Calculated properties

With r²SCAN+rVV10, we obtain for Cu3TaSe4 (110) (P-43m)/InP (110) (F-43m) a shortest nearest-neighbor distance across the interface of 2.19 Å.